Computed values

Y2NiIr4Ge3 (P-4m2, No. 115) was studied in DFT-r2SCAN, where its worst-axis resistivity scaling figure of merit ρ_0 × λ equals 70.8 ×10⁻¹⁶ Ω m² and its spin polarization P of the electric current equals 25 %.

Within r²SCAN+rVV10, C12H12CuN10O2 (P21/c) is found to have an enthalpy of formation of -0.1 eV per atom.